First-principles data

formula	symmetry	functional	result
BePt4S5	P-4m2	r²SCAN	conventional cell volume (Z = 2) 356.4 Å³
Ba2FeHfO6	Fm-3m	PET-OMat-S (machine-learned potential)	conventional cell volume 562.1 Å³; number of atoms in the cell 40; volume per atom 14.05 Å³
Si2TiZr	Pmn21	GGA-PBE	conventional cell volume 130.8 Å³; number of formula units Z 2
NbN	Fm-3m	r²SCAN	conventional cell volume (Z = 4) 85.84 Å³; volume per atom 10.73 Å³
sodium lanthanum titanate	P4/mmm	r²SCAN	conventional cell volume (Z = 1) 117.0 Å³
RhPd6Pt2	Immm	r²SCAN	conventional cell volume 267.2 Å³; number of formula units Z 2
niobium dioxyfluoride	Cc	r²SCAN+D3(BJ)	conventional cell volume 225.5 Å³; number of formula units Z 4
Pb5S3Se3Zn	R3	MACE-MPA-0 (machine-learned potential)	conventional cell volume (hexagonal axes, Z = 3) 1194 Å³; volume per atom 33.17 Å³
OsSbTe	P21/c	HSE	conventional cell volume (Z = 4) 263.5 Å³
InSi	P63mc	vdW-DF	conventional cell volume 119.8 Å³; number of formula units Z 2
Fe3Ni2Pd	Cmmm	r²SCAN	conventional cell volume (Z = 2) 144.4 Å³; volume per atom 12.03 Å³
BaBiPt2Sb	P21/m	PET-OMat-S (machine-learned potential)	conventional cell volume 258.7 Å³; number of formula units Z 2